Simulation summary

When orthorhombic intermetallic MnNi6Rh5 [Immm] is calculated with r2SCAN, the Mn local moment is 3.74 μ_B. We ran r2SCAN+rVV10 on tetragonal calcium iron boride (CaFeB) [P4/nmm] and found that its Fe local moment is 1.15 μ_B and its B local moment is -0.10 μ_B. When MnPdAl2 [P4/mmm] is calculated with r2SCAN, the Mn local moment is 3.39 μ_B and the Al local moment is -0.07 μ_B. When FeCoZn [I4mm] is calculated with r2SCAN, the Fe local moment is 2.99 μ_B, the Co local moment is 1.84 μ_B and the Zn local moment is -0.05 μ_B. When monoclinic strontium plutonium vanadium oxide (Sr2PuVO6) [P2_1/c] is calculated with r2SCAN+U, the Pu local moment is 3.51 μ_B and the V local moment is 0.84 μ_B. We ran r2SCAN on tetragonal intermetallic Sr3YMg4 [P4/mmm] and found that its Y local moment is 0.12 μ_B. We ran r2SCAN+U+rVV10 on rhombohedral potassium copper chloride (KCu6Cl12) [R-3] and found that its Cu local moment is 0.50 μ_B. We ran r2SCAN+rVV10 on monoclinic C28H18Br4CoF2N2O2 [C2] and found that its N local moment is 0.03 μ_B, its Co local moment is 2.42 μ_B and its O local moment is 0.05 μ_B. We ran r2SCAN on monoclinic strontium titanium iridium oxide (Sr2TiIrO6) [C2/m] and found that its Ti local moment is -0.04 μ_B and its Ir local moment is 0.44 μ_B. When tetragonal Rb4IrSbCl12 [P4/mmm] is calculated with r2SCAN+rVV10, the Ir local moment is 0.13 μ_B. When Rb3LiPu2S6 [C2/m] is calculated with r2SCAN+rVV10, the Pu local moment is 4.03 μ_B. We ran r2SCAN+U on monoclinic VSb3(PO4)4 [Pm] and found that its V local moment is 1.50 μ_B. When Cs2EuNb6Br18 [R-3] is calculated with r2SCAN+rVV10, the Eu local moment is 6.78 μ_B. We ran r2SCAN on monoclinic lithium copper osmium oxide (Li4CuOsO6) [C2] and found that its Cu local moment is -0.83 μ_B and its Os local moment is 1.16 μ_B. When orthorhombic palladium rhodium vanadium sulfide (PdRhVS4) [Imma] is calculated with r2SCAN, the Pd local moment is -0.08 μ_B, the Rh local moment is 0.13 μ_B and the V local moment is 1.42 μ_B. When hexagonal Fe6Ge2Si [P-62m] is calculated with r2SCAN, the Ge local moment is -0.10 μ_B and the Si local moment is -0.11 μ_B.